With r²SCAN with HSE06 band edges, we obtain for Mg vacancy in Mg8B5N10I (space group Imma) (site 8i at 0.2 0.25 0.03) an emission width at 300 K (electron capture at charge -1) of 0.63 eV.
Calculations on Al-site Zr (Zr<sub>Al</sub>) in Al7 B1 N8 (space group Cm, No. 8) (site multiplicity 4, Wyckoff letter b, coordinates 0.34, 0.24, 0.17) with DD-RSH-CAM (remark: further charges may be stable) yield an emission width at 300 K (hole capture at charge 0) of 0.70 eV.
With r²SCAN+rVV10 with HSE06 band edges, we obtain for the In vacancy (V<sub>In</sub>) in Ag1 In1 Mg2 Se4 (space group I-42m, No. 121) (remark: further charges may be stable) an emission width at 300 K (hole capture at charge -1) of 0.43 eV.
With hybrid DFT (HSE06), we obtain for Ti-site Fe (Fe<sub>Ti</sub>) in anatase TiO<sub>2</sub> an emission width at 300 K (electron capture at charge 0) of 0.74 eV.
With r²SCAN with HSE06 band edges, we obtain for Mg on Nd's site in BaNdGaO4 (space group P212121) (remark: further charges may be stable) an emission width at 300 K (electron capture at charge 0) of 0.72 eV.
Calculations on Mg-site Li (Li<sub>Mg</sub>) in Ca1 Ge2 Mg1 O6 (space group C2/c, No. 15) with r²SCAN with HSE06 band edges yield an emission width at 300 K (electron capture at charge 0) of 0.70 eV.
Calculations on Bi on Ir's site in BiGaIr2S6 (space group P21/m) (site 2e at 0.46 0.25 0.35) with r²SCAN with HSE06 band edges (remark: further charges may be stable) yield an emission width at 300 K (electron capture at charge +1) of 0.22 eV.
With r²SCAN with HSE06 band edges, we obtain for O vacancy in tetragonal SrHfO3 (space group I4/mcm) (site 4a at 0 0 0.25) (remark: further charges may be stable; The perfect crystal gains by a distortion that a defect or a carrier set off in another calculation, so it is probably unstable at 0 K, and these numbers are for the undistorted form) an emission width at 300 K (hole capture at charge +1) of 0.62 eV.
Calculations on Fe on Dy's site in DyBi2O4I (space group P4/mmm) with r²SCAN with HSE06 band edges yield an emission width at 300 K (hole capture at charge -1) of 0.47 eV.
With r²SCAN with HSE06 band edges, we obtain for Co on Mg's site in SrMgSbF (space group P4/nmm) (remark: further charges may be stable) an emission width at 300 K (hole capture at charge -1) of 0.33 eV.